Y4P3Bi in Cmmm | PET-OMat-S (machine-learned potential) | VRH shear modulus G 44.60 GPa | E_Hill 111.1 GPa | Poisson's ratio (Voigt–Reuss–Hill average) 0.245 | longitudinal sound speed in the polycrystalline material 4.908 km/s | isotropic aggregate V_S 2.851 km/s | θ_D from elastic constants 322.6 K
Li14Cr2N8H in P-3 | DFT-HSE06 | calculated band gap 0.79 eV
Mg3AuZn8 in R3m | DFT-r2SCAN | ρλ along the worst axis 16.2 ×10⁻¹⁶ Ω m²
Cu3Ga3Te4Se2 in C2, neutral missing Te atom, Te-rich growth conditions, 4c site at fractional coordinates (0.08, 0.75, 0.09) | r²SCAN+rVV10 | unrelaxed E_form 3.69 eV | net magnetic moment change Δμ 0.0 Bohr magnetons
Ge7Si9 in P1 | DFT-r2SCAN | CBM effective mass 0.33 m_0
Lu2(CN2)3 in R-3c | DFT-r2SCAN | crystal density 4.67 g cm⁻³ | E_compound − E_competing phases -158 meV per atom | E_coh 6.39 eV atom⁻¹
Cr3CAs (110) in Cmcm, thickness t = 11.2 Å | DFT-r2SCAN (remark: not the ground state; doubtful) | magnetic moment per atom 1.05 Bohr magnetons per atom
mawsonite Cu6Fe2SnS8 | DFT-r2SCAN | bulk modulus K 76 GPa
Sn3IrS8 in C2/m | r²SCAN+rVV10 | DOS(E_F) 0.40 per eV per atom
HfS2 in P63/mmc, Ce on Hf's site | r²SCAN+rVV10 with HSE06 band edges | acceptor ionization energy (0/1−) 1.59 eV | (0/1−) thermodynamic transition level below the conduction band edge 0.29 eV
Ca2AgSi3 in Fmmm | DFT-r2SCAN | ρλ along the worst axis 104 ×10⁻¹⁶ Ω m²
glassy O71.43Ta28.57, S incorporated on the O site, mean across sites | DFT-HSE06 (remark: this method missed its lab check; a learned potential made the glass; only 3 of 6 sites gave a value) | vertical transition level (+1 → +2) relative to the valence band maximum 0.17 eV | E_C − E_t, vertical transition +1 → +2 4.67 eV
La2ScGe2 in Immm | DFT-r2SCAN | bulk modulus K 66 GPa
WGa in I41/amd | optB88-vdW | calculated band gap 0.00 eV
LiLa2HO3 in Immm, n-type carriers | r²SCAN + SOC | peak τ-scaled power factor σS²/τ at 300 K 7.6 ×10¹⁰ W/(m K² s) | peak τ-scaled power factor σS²/τ at 600 K 17 ×10¹⁰ W/(m K² s) | peak τ-scaled power factor σS²/τ at 900 K 25 ×10¹⁰ W/(m K² s)
Ba2InSbTe5 in Cmc21 | r²SCAN+rVV10 | energy spacing of the two uppermost valence bands 0.47 eV
Sr4ZnGa3 in Pmm2 | DFT-r2SCAN | volume 31.1 Å³ per atom
La2NHTe in I-4m2, at 300 K | DFT-r2SCAN | size of cubic forces relative to harmonic forces in per cent for classical thermal motion 16 | % of heat-carrying phonon scattering from 4ph processes 9 | Wigner coherence term as a percentage of total κ_L 1
DyRu2P2 in I4/mmm | DFT-r2SCAN | unscreened Drude ħω_p 4.38 eV | minimum unscreened plasma energy over polarizations 3.78 eV | lowest plasmon energy 20.81 eV | solar absorptance of an opaque sample 48 % | luminous transmittance of a 10 nm thick film 32 % | hyperbolic bandwidth 0.00 eV
BaPuCl6 in R-3 | r²SCAN+U | volume 33.3 Å³ per atom
HgGa4P4Se in R3m, antisite Se on the P sublattice, Wyck. 3a, frac. coords. 0 0 0.05 | DFT-HSE06 | (1+/0) thermodynamic transition level above the valence band edge 1.63 eV | donor ionization energy (1+/0) 0.00 eV
Li2NiO3 in C2/m, at a temperature of 600 K | r²SCAN+U | size of cubic forces relative to harmonic forces in per cent for classical thermal motion 21 | % of heat-carrying phonon scattering from 4ph processes 21 | Wigner coherence term as a percentage of total κ_L 15
Th2W2O7 in Fd-3m | DFT-r2SCAN | heat of formation -2.73 eV atom⁻¹
Y3Cu2Ga9 in Immm | DFT-r2SCAN | mean imaginary dielectric constant ε₂ due to interband transitions at wavelengths of 800 to 2500 nm 38